First-principles data

With DFT-r2SCAN, we obtain for Ni6WMg in No. 123 a lightness in the CIE L*a*b* color space of 84, an a* value of 1, a b* (CIELAB color) of -1 and a C*_ab of 2.

With r2SCAN + SOC, we obtain for C2H6Ag2N12 in No. 15 (remark: The undoped crystal's own electrons and holes change the coefficient by 10 μV/K or more up to 10¹⁸ per cm³ at 600 K and up to 10¹⁹ at 900 K, and the second set's often at heavier doping and lower temperature too. Those values hang on the gap, and on giving electrons and holes the same relaxation time. r2SCAN usually makes a gap too narrow. HSE06 gives these bands a gap of 1.70 eV) a relaxation-time-normalized conductivity at 600 K (undoped, second-highest principal value) of 0.0036 ×10¹⁸ per Ω m s, a relaxation-time-normalized conductivity at 900 K (undoped, second-highest principal value) of 0.067 ×10¹⁸ per Ω m s, an electrical conductivity divided by relaxation time (undoped, third-best conducting axis, 600 K) of 0.0032 ×10¹⁸ per Ω m s and an electrical conductivity divided by relaxation time (undoped, third-best conducting axis, 900 K) of 0.049 ×10¹⁸ per Ω m s.

With DFT-r2SCAN, we obtain for calcium pyrovanadate (Ca2V2O7) in No. 12 (at 300 K) a median mean free path Λ of thermal energy carriers of 13 nm, a median group velocity of heat-carrying phonons of 2.9 km/s and a median τ_ph (heat carriers) of 4.2 ps.

With DD-RSH-CAM, we obtain for a N vacancy (V_N) in C6H11N3 in No. 15 (site 8f at 0.22 0.03 0.06) (remark: further charges may be stable) a transition level ε(1+/1−) measured from the VBM of 4.73 eV and a transition level ε(1+/1−) measured down from the CBM of 2.81 eV.

With HISS, we obtain for NiAs-type scandium monotelluride in No. 194 (-2% biaxial strain in the (11-20) plane) (remark: doubtful) a ⟨v_F⟩ of 5.004 10⁵ m/s.

With r2SCAN+U, we obtain for MoCrSr4O8 in No. 12 a mean vibrational wavenumber of the Sr sublattice of 139 cm-1, a mean vibrational wavenumber of the Cr sublattice of 325 cm-1, a mean vibrational wavenumber of the Mo sublattice of 275 cm-1 and a mean vibrational wavenumber of the O sublattice of 391 cm-1.

Calculations on Sc2MnSe2S2 in No. 8 with DFT-r2SCAN yield an atomic volume of 21.6 Å^3/atom.

Calculations on B0.857C0.143:H glass (9 at.% H, mass density 2.095 g cm⁻³) with r2SCAN+rVV10 (remark: a learned potential made the glass) yield an isotropic pressure of -4.2 GPa.

With r2SCAN+rVV10 shifted to the HSE06 gap, we obtain for GdI4 in No. 12 a real part of the refractive index for E ∥ b at 589 nm of 1.98, a refractive index at 32° from [001] at a wavelength of 589 nm of 2.00 and a n(589 nm) at 20° from the a axis of 2.16.

With DFT-r2SCAN, we obtain for CuPd5Ge in No. 15 a N(E_F) of 0.37 per eV per atom.

With DFT-r2SCAN, we obtain for Pt2MgBa3O9 in No. 194 (at 300 K) (remark: metallic, and in good metals electrons carry most of the heat; the lattice part leaves out scattering by electrons, so may be too high) a phonon thermal conductivity along the a axis of 3.2 W m⁻¹ K⁻¹, a phonon thermal conductivity along b of 3.2 W m⁻¹ K⁻¹ and a lattice part of the thermal conductivity along c of 3.3 W m⁻¹ K⁻¹.

With r2SCAN+U, we obtain for NiSb2O6 in P42/mnm a formation energy per atom of -1.62 eV per atom.

Calculations on C12H2AgBr2N4 in No. 2 with r2SCAN+rVV10 yield a calculated energy band gap of 0.32 eV.

With DFT-HSE06, we obtain for MoVSi2C4 in No. 156 a density of electronic states g(E) within roughly 0.2 eV on either side of the Fermi level of 0.291 states/eV per atom, a Hill-averaged shear modulus G_H of 72.93 GPa, an isotropic Young's modulus in the Voigt–Reuss–Hill (VRH) scheme of 198.4 GPa, a c11 of 385.0 GPa, a c12 of 159.2 GPa and a c13 of 146.5 GPa.

With DFT-r2SCAN, we obtain for Co4MgSi6 in No. 121 an orbital-resolved DOS at E_F for Co 3d (eV⁻¹ per Co atom) of 0.27 and an orbital-resolved DOS at E_F for Si 3p (eV⁻¹ per Si atom) of 0.11.

Calculations on Zn9Pt4Ti11 in No. 65 with DFT-r2SCAN yield a magnetization M of 0.00 μB per atom.

Calculations on tetragonal rubidium hexabromotellurate with r2SCAN+rVV10 yield a stiffness matrix element C11 of 28.7 GPa, a stiffness matrix element C12 of 6.5 GPa, a stiffness matrix element C13 of 13.8 GPa, a stiffness matrix element C33 of 21.1 GPa, a stiffness matrix element C44 of 6.0 GPa and a stiffness matrix element C66 of 4.1 GPa.

Calculations on Zn3Hg2Be3S8 in No. 156 with PET-OMat-S (machine-learned potential) yield a wavenumber of the lowest-lying optical phonon at the Brillouin zone centre (negative if imaginary) of 23.80 cm-1.

Calculations on Bi2MnTi4 in No. 140 with DFT-r2SCAN yield a magnetization M of 0.14 μB per atom.

Calculations on PtLa2 in No. 62 with DFT-r2SCAN yield a mean atoms-in-molecules (AIM) charge on La of 1.15 e and a mean atoms-in-molecules (AIM) charge on Pt of -2.31 e.

With DFT-r2SCAN, we obtain for Fe2PrGe2 in No. 139 a ρλ along the worst axis of 19.1 ×10⁻¹⁶ Ω m² and a spin polarization of the current of 60 %.

With r2SCAN+rVV10, we obtain for the W(110)/ThO2(111) interface (remark: this method failed a lab check: a work of adhesion's change between two substrates) a separation work of 1.56 J m-2, an adhesion work (no more than twice the surface energy of the metal) of 1.56 J m-2 and an angle of contact of 127 degrees.

Calculations on PdPS in Pbcn with r2SCAN and r2SCAN+rVV10 yield an optical permittivity ε_opt of 12.1, an ionic dielectric constant of 1.31, a refractive index n of 3.48, a double refraction of 0.973, an optical reflectivity at photon energies below E_g of 0.307 and an electronic polarizability α_e of 10.2 Å³ per formula unit.

Calculations on RhCuBr6 in No. 12 with DFT-HSE06 yield a calculated energy band gap of 0.00 eV.

With r2SCAN+U+rVV10, we obtain for MoMnTeO6 in No. 18 a shear modulus of elasticity of 32.1 GPa, an elastic modulus of 83.1 GPa, a ν of 0.29, a calculated density of 5.19 g/cm³, an inverse volume compressibility of 62.3 GPa and a universal anisotropy index A^U of 1.2.

Calculations on Fe2Co3Si in Cmmm with DFT-r2SCAN yield an orbital-resolved DOS at E_F for Fe 3d (eV⁻¹ per Fe atom) of 0.37, an orbital-resolved DOS at E_F for Co 3d (eV⁻¹ per Co atom) of 0.15 and an orbital-resolved DOS at E_F for Si 3p (eV⁻¹ per Si atom) of 0.17.

With r2SCAN shifted to the HSE06 gap, we obtain for Zr2LaLiN4 in No. 63 a n_∞ of 2.93, an optical permittivity ε_opt of 8.58, a refractive index at 589 nm of 3.32, an optical birefringence (λ → ∞) of 0.220, a Δn at 589 nm of 0.708 and a photon energy at which the direct absorption coefficient reaches 1 μm⁻¹ of 1.58 eV.

Calculations on a Ti vacancy (V_Ti) in Ti4Sr3BaO12 in No. 123 (site 2h at 0.5 0.5 0.13) with r2SCAN with HSE06 band edges (remark: By its imaginary polar vibration the perfect crystal would distort at 0 K, and these numbers are for the undistorted form) yield a number of unpaired electrons in the +2 charge state of 0.00, a number of unpaired electrons in the +1 charge state of 1, a number of unpaired electrons in the 0 charge state of 0.00 and a number of unpaired electrons in the -4 charge state of 0.00.

With r2SCAN+rVV10, we obtain for InBiS3 in No. 40 (remark: has imaginary modes) a most negative phonon frequency of -13 cm-1, a phonon cutoff frequency of 303 cm-1 and a highest zone-centre LO frequency of 299 cm-1.

Calculations on V2TlKO6 in No. 15 with DFT-r2SCAN yield a formation energy per atom of -2.31 eV per atom.

With PET-OMat-S (machine-learned potential), we obtain for Au3Ni12Co in No. 123 (on the lattice of CoNi12Cu3) a c44 of 150.4 GPa, a Poisson's ratio (Hill) of 0.341, a longitudinal sound speed in the polycrystalline material of 5.871 km/s, a transverse elastic wave velocity in the polycrystal of 2.881 km/s and an elastic-constant Debye temperature T_D of 434.2 K.

With DFT-r2SCAN, we obtain for Y2ZrCu in P4/mmm a N(E_F) of 0.88 per eV per atom.